Compound; Space group; Theory; Cell volume [Å³]; Number of atoms in the cell
Mg2GaAsN4; I-4; r²SCAN; 188.6; 16